DFT results

Calculations on Mg4HgO5 (C2/m) with PET-MAD-S 1.6 (machine-learned potential) yield a compression modulus of 142 GPa.
Calculations on LiCa2PSe (P4/mmm) with PET-OMat-S (machine-learned potential) yield a compression modulus of 38 GPa.
With MACE-MPA-0 (machine-learned potential), we obtain for ZrCdCu (P-6m2) a compression modulus of 96 GPa.
With GGA-PBEsol, we obtain for MgIn2SnN4 (I-42m) a compression modulus of 131 GPa.
Calculations on Na2CdPb (F-43m) with r²SCAN yield a compression modulus of 28 GPa.
With r²SCAN+rVV10, we obtain for Sr3CdIn6Sn4 (Immm) a compression modulus of 42 GPa.
Calculations on corundum (aluminum oxide) with r²SCAN+rVV10 yield a compression modulus of 259 GPa. As measured, Al2O3 (R-3c) has a bulk modulus of 252 GPa (corundum).
With r²SCAN, we obtain for Fe3PdPt2 (Imma) a compression modulus of 204 GPa.
Calculations on Sn2MoSiO6 (R3) with rVV10 yield a compression modulus of 46 GPa.
Calculations on rhombohedral yttrium oxychloride with r²SCAN+rVV10 yield a compression modulus of 43 GPa.
With r²SCAN+rVV10, we obtain for CuTa2F12 (P-1) a compression modulus of 25 GPa.
Calculations on Y3Pd2Al7 (R-3m) with r²SCAN yield a compression modulus of 100 GPa.
With PET-OMat-S (machine-learned potential), we obtain for AgCu3Zn4 (P4/mmm) a compression modulus of 104 GPa.
With r²SCAN, we obtain for B2 MgSc (Pm-3m) a compression modulus of 53 GPa.
With GGA-PBEsol, we obtain for AgGeNO (Pmmn) a compression modulus of 122 GPa.
Calculations on La2Ni4InPb (Pmm2) (superlattice with a 1 + 1 repeat) with PET-OMat-S (machine-learned potential) yield a compression modulus of 73 GPa.